r2SCAN gives Y2CuAl (Fm-3m) an energy above hull of 60 meV/atom, a cohesive energy of 4.24 eV/atom, a states at Fermi level of 0.64 per eV per atom, an unenhanced Sommerfeld coefficient of 6.08 mJ/(mol K²) and a density of 4.91 g/cm³.
r2SCAN+U predicts that SnFe2TlO6 (P1, triclinic) has an energy above hull of 125 meV/atom, a states at Fermi level of 0.05 per eV per atom, an unenhanced Sommerfeld coefficient of 1.1 mJ/(mol K²), a density of 7.46 g/cm³ and a formation energy with spin-orbit coupling of -1.473 eV/atom.
r2SCAN+U gives Pt2Ni4O9 (P-3c1, trigonal) an energy above hull of 33 meV/atom, a states at Fermi level of 0.23 per eV per atom, an unenhanced Sommerfeld coefficient of 8.2 mJ/(mol K²), a density of 8.44 g/cm³ and a formation energy with spin-orbit coupling of -0.935 eV/atom.
r2SCAN+rVV10 predicts that Ca2Sb (I4/mmm, tetragonal) has a vibrational entropy (50 K) of 13.8 J/(mol K), a vibrational entropy (100 K) of 43.2 J/(mol K), a vibrational entropy (200 K) of 87.0 J/(mol K), a vibrational entropy (298 K) of 115.2 J/(mol K), a vibrational entropy (600 K) of 166.5 J/(mol K) and a vibrational entropy (1000 K) of 204.6 J/(mol K).